DFT results

cubic GaSi23 (space group No. 223) by r2SCAN meta-GGA -> phonon contribution to the entropy (T = 50 K) 58 J/(mol K), phonon contribution to the entropy (T = 100 K) 149 J/(mol K), phonon contribution to the entropy (T = 200 K) 355 J/(mol K), phonon contribution to the entropy (T = 298 K) 533 J/(mol K), phonon contribution to the entropy (T = 600 K) 907 J/(mol K), phonon contribution to the entropy (T = 1000 K) 1202 J/(mol K)
monoclinic Ba2Cu2HfS5 (space group No. 12) by r2SCAN meta-GGA -> phonon contribution to the entropy (T = 50 K) 48 J/(mol K), phonon contribution to the entropy (T = 100 K) 129 J/(mol K), phonon contribution to the entropy (T = 200 K) 260 J/(mol K), phonon contribution to the entropy (T = 298 K) 350 J/(mol K), phonon contribution to the entropy (T = 600 K) 518 J/(mol K), phonon contribution to the entropy (T = 1000 K) 644 J/(mol K)
orthorhombic TbCuB5O10 (space group No. 72) by r2SCAN meta-GGA -> phonon contribution to the entropy (T = 50 K) 14 J/(mol K), phonon contribution to the entropy (T = 100 K) 54 J/(mol K), phonon contribution to the entropy (T = 200 K) 146 J/(mol K), phonon contribution to the entropy (T = 298 K) 230 J/(mol K), phonon contribution to the entropy (T = 600 K) 435 J/(mol K), phonon contribution to the entropy (T = 1000 K) 624 J/(mol K)
monoclinic Na2TeO3 (space group No. 14) by r2SCAN meta-GGA -> phonon contribution to the entropy (T = 50 K) 12.6 J/(mol K), phonon contribution to the entropy (T = 100 K) 45.0 J/(mol K), phonon contribution to the entropy (T = 200 K) 106.2 J/(mol K), phonon contribution to the entropy (T = 298 K) 152.4 J/(mol K), phonon contribution to the entropy (T = 600 K) 246.6 J/(mol K), phonon contribution to the entropy (T = 1000 K) 320.4 J/(mol K)
SrAs2O6 (space group P-31m) by r2SCAN meta-GGA -> phonon contribution to the entropy (T = 50 K) 9.0 J/(mol K), phonon contribution to the entropy (T = 100 K) 34.2 J/(mol K), phonon contribution to the entropy (T = 200 K) 92.7 J/(mol K), phonon contribution to the entropy (T = 298 K) 147.6 J/(mol K), phonon contribution to the entropy (T = 600 K) 275.4 J/(mol K), phonon contribution to the entropy (T = 1000 K) 382.5 J/(mol K)
CuGeS3 (space group P21/m) by r2SCAN+rVV10 -> phonon contribution to the entropy (T = 50 K) 17.5 J/(mol K), phonon contribution to the entropy (T = 100 K) 50.5 J/(mol K), phonon contribution to the entropy (T = 200 K) 107.5 J/(mol K), phonon contribution to the entropy (T = 298 K) 149.5 J/(mol K), phonon contribution to the entropy (T = 600 K) 231.5 J/(mol K), phonon contribution to the entropy (T = 1000 K) 294.0 J/(mol K)
FeSi-type OsSi (space group No. 198) by r2SCAN meta-GGA -> phonon contribution to the entropy (T = 50 K) 3.6 J/(mol K), phonon contribution to the entropy (T = 100 K) 13.6 J/(mol K), phonon contribution to the entropy (T = 200 K) 34.0 J/(mol K), phonon contribution to the entropy (T = 298 K) 50.0 J/(mol K), phonon contribution to the entropy (T = 600 K) 82.2 J/(mol K), phonon contribution to the entropy (T = 1000 K) 107.0 J/(mol K)
hexagonal Cu6GeNbS8 (space group No. 186) by r2SCAN meta-GGA -> phonon contribution to the entropy (T = 50 K) 51 J/(mol K), phonon contribution to the entropy (T = 100 K) 157 J/(mol K), phonon contribution to the entropy (T = 200 K) 344 J/(mol K), phonon contribution to the entropy (T = 298 K) 482 J/(mol K), phonon contribution to the entropy (T = 600 K) 746 J/(mol K), phonon contribution to the entropy (T = 1000 K) 946 J/(mol K)